First-principles data

r2SCAN+U predicts that LiTlPuCl5 (space group C2/c) has a magnitude of the Pu spin magnetic moment with spin-orbit coupling of 4.56 μB and a total spin moment (SOC included) of 4.86 μB per formula unit. DFT (r2SCAN) gives Y3AgIn2 (space group P-3m1) a reflectivity at 450 nm of 52 %, a reflectivity at 550 nm of 52 %, a reflectivity at 633 nm of 54 % and a reflectivity at 650 nm of 54 %. HSE06+D3(BJ) gives triclinic PCl2Br (space group P1, no. 1) a frequency of the lowest Γ-point optical mode (negative values denote imaginary frequencies) of 46.79 cm-1. HSE06+D3 predicts that L12 Pd3Fe has a magnetization M of 1.16 μB/atom. In the lab, Pd3Fe (Pm-3m) shows a saturation moment per atom of 1.09 μB (Cu3Au type, 0 K, ordered state). r2SCAN+rVV10 gives monoclinic Sr6S5 (space group C2/m, no. 12) an electron density-of-states effective mass of 1.3 m_e, a Nc at room temperature of 3.7e+19 cm^-3, an energy separation to the next conduction band of 0.52 eV, an effective mass of holes of 4.0 m_e, a valence-band density-of-states effective mass of 8.4 m_e and a Nv at room temperature of 6.1e+20 cm^-3. DFT (r2SCAN) gives trigonal IrFe8Nb3 (space group P3m1, no. 156) a ρλ product along the least favorable axis of 23.5 ×10⁻¹⁶ Ω m² and a spin polarization P of the electric current of 14 %. DFT (r2SCAN) predicts that hexagonal V5Ge3B(10-10) surface (space group P6_3/mcm, no. 193) has an E_surf of 1.97 J m⁻². DFT (r2SCAN) gives a neutral Bi vacancy in BiGa2Al(BO3)4 (space group C2) (Bi-rich) an unrelaxed defect formation energy of 8.60 eV and a change in net magnetisation of 3 μB.